First-principles data

| Crystal | Space group | Method | Result |
|---|---|---|---|
| BaSrScNbO6 | R3 | SevenNet-0 (machine-learned potential) | volume of the conventional unit cell (hexagonal axes) 421.1 Å³; number of formula units Z 3 |
| bct Si | I4/mmm, no. 139 | PBEsol | conventional cell volume 169.3 Å³; number of atoms in the cell 8 |
| Ca2Pd2Ag | Immm, no. 71 | r2SCAN | cell volume V (Z = 2) 218.0 Å³; volume per atom 21.80 Å³ |
| Rb4MoF10 | Cm, no. 8 | r2SCAN | cell volume (30 atoms) 578.1 Å³; volume per atom 19.27 Å³ |
| CaV2GeO6 | Cc, no. 9 | PBE+U | unit cell volume 503.6 Å³; number of atoms in the cell 40; volume per atom 12.59 Å³ |
| TaNb3N4 | Imm2, no. 44 | PBEsol | cell volume 166.8 Å³; number of atoms in the cell 16; volume per atom 10.42 Å³ |
| Ba2PtGa | Amm2, no. 38 | PBE | conventional cell volume 264.8 Å³; number of atoms in the cell 8; volume per atom 33.10 Å³ |
| Cs3Nb2AsSe11 | Cc, no. 9 | MS2 | unit cell volume (68 atoms) 2232 Å³; volume per atom 32.82 Å³ |